{"compound": "Hf2NiPd3", "space_group": "P4mm", "method": "r2SCAN", "nearest neighbours (Hf–Ni) [Å]": 2.71, "nearest neighbours (Ni–Pd) [Å]": 2.72, "nearest neighbours (Hf–Pd) [Å]": 2.73}
{"compound": "Pb₂EuSbO₆", "space_group": "R3̄, #148", "method": "r2SCAN", "nearest neighbours (Sb–O) [Å]": 2.00, "nearest neighbours (Eu–O) [Å]": 2.31, "nearest neighbours (Pb–O) [Å]": 2.60}